First-principles data

Formula & Space group & System & observed & Theory & Magnetic ions' share of the states at the poorer edge of the gap by DMFT, taken as 0 if there is no gap or a wide band sets it [%] & Electronic heat capacity coefficient by DMFT [mJ/(mol K²)] \\
\hline
CuNiPt & I4mm & double counting: fixed, bands: r2scan, kelvin: 600 & - & r²SCAN+DMFT at 600 K with a fixed double counting & 0.00 & 19.2 \\
CrB-type BMn & - & - & BMn (Pnma): Sommerfeld coefficient = 5.48 mJ/(mol K²) & r²SCAN+DMFT at 600 K with a fixed double counting & 0.00 & 19.4 \\
Zr6NiBi2 & P-62m & - & - & r²SCAN+DMFT at 600 K with a fixed double counting & 0.00 & 16.38 \\
AlC₂Ti₃ MAX phase & - & - & Sommerfeld coefficient = 4.5 mJ/(mol K²) (MAX phase, low-temperature heat capacity) & PBEsol+DMFT at 600 K with a fixed double counting & 0.00 & 4.62 \\
CTi₈ & Fm3̄m & double counting: fixed, bands: r2scan, kelvin: 600 & - & r²SCAN+DMFT at 600 K with a fixed double counting & 0.00 & 24.3 \\
Ni₃Pt₄ & Immm & double counting: fixed, bands: r2scan, kelvin: 600 & - & r²SCAN+DMFT at 600 K with a fixed double counting & 0.00 & 44.8 \\
Al₂GaMnTi₄ & Pmmm & double counting: fixed, bands: r2scan, kelvin: 600 & - & r²SCAN+DMFT at 600 K with a fixed double counting & 0.00 & 38.4 \\
MoMn2C & Pnma & double counting: fixed, bands: pbesol, kelvin: 600 & - & PBEsol+DMFT at 600 K with a fixed double counting & 0.00 & 16 \\
HfVMnC & I4mm & double counting: fixed, bands: pbesol, kelvin: 600 & - & PBEsol+DMFT at 600 K with a fixed double counting & 0.00 & 3.2 \\
GeSc₂SnV₂ & I4mm & double counting: fixed, bands: r2scan, kelvin: 600 & - & r²SCAN+DMFT at 600 K with a fixed double counting & 0.00 & 22.8 \\
C₂V₅ & C2/c & - & - & r²SCAN+DMFT at 600 K with a fixed double counting & 0.00 & 7.42 \\
FeSiTa & Pnma & - & - & PBEsol+DMFT at 600 K with a fixed double counting & 0.00 & 21.3 \\
C₃Hf₂Ti₂ & C2/m & - & - & PBEsol+DMFT at 600 K with a fixed double counting & 0.00 & 6.72 \\
SnTc₂Ti₃ & P3̄m1 & double counting: fixed, bands: pbesol, kelvin: 600 & - & PBEsol+DMFT at 600 K with a fixed double counting & 0.00 & 3.66 \\
AlMo₅V₆ & Immm & - & - & r²SCAN+DMFT at 600 K with a fixed double counting & 0.00 & 23 \\
B₄FeMn₂Ni & Pmma & double counting: fixed, bands: r2scan, kelvin: 600 & - & r²SCAN+DMFT at 600 K with a fixed double counting & 0.00 & 66.4 \\